DFT results

Ru<sub>2</sub>Ga in I4/mmm
functional: DFT (r2SCAN)
imaginary dielectric function ε<sub>2</sub> (interband only) at 3 eV: 37
imaginary dielectric function ε<sub>2</sub> (interband only) at 5 eV: 8.8

BiSn<sub>2</sub>S<sub>4</sub> in R-3m
functional: r2SCAN+rVV10
imaginary dielectric function ε<sub>2</sub> (interband only) at 0.5 eV: 16
imaginary dielectric function ε<sub>2</sub> (interband only) at 0.75 eV: 8.7
imaginary dielectric function ε<sub>2</sub> (interband only) at 1 eV: 2.1
imaginary dielectric function ε<sub>2</sub> (interband only) at 1.25 eV: 1.7
imaginary dielectric function ε<sub>2</sub> (interband only) at 1.5 eV: 3.6
imaginary dielectric function ε<sub>2</sub> (interband only) at 2 eV: 11